Simulation summary

compound & functional & remark & threshold shift [V] & added thickness [Å] & energy per cation from its crystalline oxide [eV] \\
\hline
a-SiO2/mostly crystalline HfO2 interface with a 50/50 Ga/Sc mixed-oxide layer & r2SCAN meta-GGA & a learned potential made the glass & -0.052 & 2.084 & 0.263 \\
a-SiO2/largely crystalline HfO2 stack with a dipole layer of AlO_x, 3.6×10¹⁴ cations cm⁻² & r2SCAN meta-GGA & a learned potential made the glass; this method failed its lab check & 0.254 & 1.008 & 0.476 \\
a-SiO2/a-HfO2 interface with Na–Ta oxide interlayer (cation ratio 75:25) & r2SCAN meta-GGA & a learned potential made the glass & -1.33 & 1.99 & -0.975 \\
a-SiO2/a-HfO2 interface with Ag–Eu oxide interlayer (cation ratio 75:25) & r2SCAN meta-GGA & a learned potential made the glass & -0.990 & 2.13 & -0.026 \\